DFT results

Task: estimate the r2SCAN meta-GGA result for B2Ca3Pt9Si in P-3m1.
Answer: ⟨ε_2^inter⟩ (800–2500 nm) 25

Q: What does r2SCAN meta-GGA give for Ag3AuPd2 in P-3m1?
A: The ⟨ε_2^inter⟩ (800–2500 nm) is 26.

Task: estimate the r2SCAN meta-GGA result for NbPSe in Immm.
Answer: ⟨ε_2^inter⟩ (800–2500 nm) 19

Task: estimate the r2SCAN meta-GGA result for Ni2RhSn4 in R-3m.
Answer: ⟨ε_2^inter⟩ (800–2500 nm) 27

Q: What does r2SCAN meta-GGA give for Pt2TiZn in Pmmn?
A: The ⟨ε_2^inter⟩ (800–2500 nm) is 30.

Q: What does r2SCAN meta-GGA give for CrFe2Ir in I4/mmm?
A: The ⟨ε_2^inter⟩ (800–2500 nm) is 26.

Q: What does r2SCAN meta-GGA give for Pd2Pt8Sb in C2/m?
A: The ⟨ε_2^inter⟩ (800–2500 nm) is 73.

Task: estimate the r²SCAN+rVV10 result for TeSe in Pmmn.
Answer: ⟨ε_2^inter⟩ (800–2500 nm) 9.1

Task: estimate the r2SCAN meta-GGA result for Ni2Sc3Si3 in Cmcm.
Answer: ⟨ε_2^inter⟩ (800–2500 nm) 33

Q: What does r2SCAN meta-GGA give for ScNiSi2 in Immm?
A: The ⟨ε_2^inter⟩ (800–2500 nm) is 26.

Q: What does r2SCAN meta-GGA give for CrRu3Ta4 in P4/mmm?
A: The ⟨ε_2^inter⟩ (800–2500 nm) is 35.

Q: What does r2SCAN meta-GGA give for Co3La2P4Ru in P-4m2?
A: The ⟨ε_2^inter⟩ (800–2500 nm) is 25.

Q: What does r2SCAN meta-GGA give for CuGeLa in P-6m2?
A: The ⟨ε_2^inter⟩ (800–2500 nm) is 25.

Task: estimate the r2SCAN meta-GGA result for Ta4AlB in P4/mcc.
Answer: ⟨ε_2^inter⟩ (800–2500 nm) 28

Q: What does r2SCAN meta-GGA give for Al3CuGa2Y3 in P-62m?
A: The ⟨ε_2^inter⟩ (800–2500 nm) is 32.

Task: estimate the r2SCAN meta-GGA result for PdRhZr6 in R-3.
Answer: ⟨ε_2^inter⟩ (800–2500 nm) 57

Q: What does r2SCAN meta-GGA give for Ni2RuSc5 in I4/mcm?
A: The ⟨ε_2^inter⟩ (800–2500 nm) is 39.

Q: What does r2SCAN meta-GGA give for Cu2LaSn2 in C2/m?
A: The ⟨ε_2^inter⟩ (800–2500 nm) is 21.

Task: estimate the r2SCAN meta-GGA result for As3Ge3Ti10 in P-62m.
Answer: ⟨ε_2^inter⟩ (800–2500 nm) 36

Q: What does r2SCAN meta-GGA give for Cu2Ge2La in I4/mmm?
A: The ⟨ε_2^inter⟩ (800–2500 nm) is 20.

Q: What does r2SCAN meta-GGA give for NbRuAs in Pnma?
A: The ⟨ε_2^inter⟩ (800–2500 nm) is 40.

Q: What does r2SCAN meta-GGA give for Co2CrIr in Cmcm?
A: The ⟨ε_2^inter⟩ (800–2500 nm) is 48.

Q: What does r2SCAN meta-GGA give for ordered ScSb0.5P0.5 in P6_3/mmc?
A: The ⟨ε_2^inter⟩ (800–2500 nm) is 13.

Task: estimate the r2SCAN meta-GGA result for Cu2Si3Y3 in Cmcm.
Answer: ⟨ε_2^inter⟩ (800–2500 nm) 26